Computed values

DFT (LDA) run on TiCo2Ni3Al4 (space group #99) finished: density of states within about 0.4 eV of the Fermi level = 0.675 states/eV per atom